Computed values

According to DFT-r2SCAN, Mn4TaS8 [#12] has a cell volume V of 503.4 Å³, a number of atoms in the cell of 26 and a volume per atom of 19.36 Å³. At the optB86b-vdW level, TaNiSi [#189] shows a unit-cell volume of 121.3 Å³ and a number of formula units Z of 3. According to PET-OMat-S (machine-learned potential), TaNbAs2 [#25] has a volume of the conventional unit cell of 141.8 Å³ and a number of formula units Z of 2. According to revPBE+D3, Mn2O3 [Pbca] (remark: D3 may have made this false) has a unit cell volume (80 atoms) of 840.0 Å³. According to PET-OMAD-S (machine-learned potential), MgIn7La4Pt2Li2 [#1] has a unit cell volume of 371.7 Å³, a number of atoms in the cell of 16 and a volume per atom of 23.23 Å³. According to DFT-PBE, AgAl3 [#123] has a conventional cell volume of 67.20 Å³ and a number of formula units Z of 1. At the DFT-r2SCAN level, aluminium arsenate (AlAsO4) [#30] shows a unit-cell volume (12 atoms) of 105.7 Å³. At the DFT-PBEsol level, Hf5In4Al [P4/mmm] shows a unit cell volume (10 atoms) of 202.6 Å³. According to DFT-r2SCAN, hcp Hf [P63/mmc] has a cell volume of 44.72 Å³ and a number of atoms in the cell of 2. According to AM05, TaRe [#221] has a unit-cell volume of 31.70 Å³ and a number of atoms in the cell of 2. At the DFT-HSE06 level, Mg3S2Se [Cc] shows a unit-cell volume (Z = 4) of 572.6 Å³. According to HSE06+D3, ZrGeTe4 [#36] has a cell volume (24 atoms) of 654.2 Å³. According to DFT-PBE, BaU2Te6 [#38] has a unit-cell volume of 1242 Å³, a number of atoms in the cell of 36 and a volume per atom of 34.49 Å³. At the LAK level, Ba3Er2P4S16 [#60] shows a conventional cell volume (100 atoms) of 2575 Å³. According to DFT (LDA), KAuTe [P63/mmc] has a unit cell volume (6 atoms) of 173.5 Å³. According to r2SCAN+rVV10, eta-Hf3N2 [R-3m] has a conventional cell volume (hexagonal axes) of 206.4 Å³ and a number of formula units Z of 3. At the MACE-MPA-0+D3(BJ) (machine-learned potential) level, PbSnO2 [#129] shows a unit-cell volume (8 atoms) of 156.4 Å³ and a volume per atom of 19.55 Å³. According to DFT-HSE06, lithium oxide chloride (Li3OCl) [#221] has a volume of the unit cell (5 atoms) of 57.00 Å³ and a volume per atom of 11.40 Å³. According to DFT-PBEsol, W6CoPtNi4 [Amm2] has a unit cell volume of 319.1 Å³ and a number of formula units Z of 2. At the rigid-ion Morse (force field) level, Mg3ZnO4 [#215] shows a unit-cell volume of 96.02 Å³ and a number of formula units Z of 1. According to DFT (LDA), Li4Si2Se3S3 [#1] has a unit cell volume (12 atoms) of 241.5 Å³ and a volume per atom of 20.13 Å³. At the HSE12s+SOC level, PdAl [#198] shows a cell volume of 114.5 Å³ and a number of formula units Z of 4. According to DFT-PBEsol, Al4NiZn3 [#123] has a volume of the unit cell of 115.6 Å³ and a number of atoms in the cell of 8. At the r2SCAN+D3(BJ)-ATM level, HfSi3O8 [#10] shows a volume of the conventional unit cell (12 atoms) of 106.4 Å³. At the DFT-r2SCAN level, Sr2EuPtO6 [#14] shows a volume of the conventional unit cell (Z = 2) of 281.4 Å³ and a volume per atom of 14.07 Å³. At the DFT-PBE level, TiSiC2 [#186] shows a volume of the conventional unit cell of 94.48 Å³ and a number of formula units Z of 2. According to DFT-r2SCAN, Li2BaSnTe2Se2 [#42] has a unit cell volume (Z = 4) of 977.1 Å³ and a volume per atom of 30.53 Å³. At the DFT-r2SCAN level, Ba2CeBe2P4 [#12] shows a conventional cell volume (Z = 2) of 415.8 Å³ and a volume per atom of 23.10 Å³. At the SCAN level, alpha-arsenic shows a unit cell volume (hexagonal axes, 6 atoms) of 130.1 Å³. According to MS2, AgRu [#166] has a unit cell volume (hexagonal axes, Z = 3) of 89.12 Å³ and a volume per atom of 14.85 Å³. At the DFT-r2SCAN level, Ni2CuZn4 [#139] shows a volume of the conventional unit cell of 183.7 Å³ and a number of formula units Z of 2. According to DFT-r2SCAN, HfSi6 [#63] has a unit cell volume (28 atoms) of 521.6 Å³ and a volume per atom of 18.63 Å³.